First-principles data

compound; symmetry; functional; reflectivity for light of wavelength 450 nm [%]; reflectivity for light of wavelength 550 nm [%]; reflectivity for light of wavelength 633 nm [%]; reflectivity for light of wavelength 650 nm [%]
IrSc3Zn2; Cmmm; DFT-r2SCAN; 44; 46; 52; 53